compound & space group & theory & magnetic moment [μB/formula unit] \\
\hline
Ni2CrO5 & I41/amd & DFT-r2SCAN & 0.00 \\